DFT results

ordered Zr₀.₅Ti₀.₅Mn₂ (No. 160) | r2SCAN | cell volume V (hexagonal axes, 18 atoms) 277.9 Å³ | volume per atom 15.44 Å³
PtSBr (No. 12) | HSE06+D3 | cell volume V 267.1 Å³ | number of atoms in the cell 12
Zr5C2N3 (C2/m) | SevenNet-0 (machine-learned potential) | unit-cell volume 253.1 Å³ | number of atoms in the cell 20
B19 TiPd (No. 51) | PBE | unit-cell volume (Z = 2) 62.96 Å³
Mn2GeSe5 (P-1) | r²SCAN+rVV10 | unit-cell volume 367.4 Å³ | number of atoms in the cell 16
Co₃S₄ (tricobalt tetrasulfide) (No. 227) | r2SCAN | conventional cell volume 842.8 Å³ | number of atoms in the cell 56
VO(OH)₂ (vanadyl hydroxide) (No. 15) | r²SCAN+rVV10 | cell volume V (24 atoms) 199.4 Å³ | volume per atom 8.310 Å³
YZn3N3 (P63/mmc) | r2SCAN | unit-cell volume 172.3 Å³ | number of atoms in the cell 14 | volume per atom 12.31 Å³
Ba₂CeNbN₄ (No. 129) | r2SCAN | cell volume V (16 atoms) 303.2 Å³
TiMoZn₄ (No. 216) | r2SCAN | volume of the unit cell 337.0 Å³ | number of formula units Z 4 | volume per atom 14.04 Å³
AgCuSnBi (No. 156) | r2SCAN | unit cell volume (Z = 1) 89.68 Å³ | volume per atom 22.42 Å³
IrPtAg₃Al₅ (No. 99) | r2SCAN | volume of the unit cell 154.5 Å³ | number of atoms in the cell 10
Ni₃PdSb₃ (No. 164) | r²SCAN+rVV10 | volume of the conventional unit cell (56 atoms) 947.5 Å³ | volume per atom 16.92 Å³
Cu2ReCl6 (C2/c) | r2SCAN | volume of the unit cell 801.7 Å³ | number of atoms in the cell 36
MgAg₂ (No. 15) | N12 | volume of the conventional unit cell 210.0 Å³ | number of atoms in the cell 12 | volume per atom 17.50 Å³
NaMgCuF₆ (No. 149) | SevenNet-l3i5 (machine-learned potential) | cell volume V 115.1 Å³ | number of atoms in the cell 9
Ga₂IrO₅ (No. 10) | r2SCAN | conventional cell volume 357.1 Å³ | number of formula units Z 4
antifluorite magnesium stannide (No. 225) | MS2 | volume of the unit cell 308.3 Å³ | number of formula units Z 4
Cs3Nb2SbO6F6 (P2/c) | r2SCAN | cell volume V 599.8 Å³ | number of formula units Z 2
Ni₂GeSi (No. 11) | MACE-MPA-0 (machine-learned potential) | volume of the conventional unit cell 103.1 Å³ | number of formula units Z 2 | volume per atom 12.89 Å³
I-Cu2MoS4 (I-42m) | r²SCAN+D4 | volume of the conventional unit cell (14 atoms) 292.7 Å³
YSi (yttrium monosilicide) (No. 11) | HSE12s | volume of the unit cell (4 atoms) 86.20 Å³ | volume per atom 21.55 Å³
TlVO₂(TeO₃) (No. 33) | r2SCAN | volume of the conventional unit cell 497.9 Å³ | number of atoms in the cell 32
TaSbS5 (Cmcm) | MACE-MPA-0 (machine-learned potential) | cell volume (28 atoms) 1003 Å³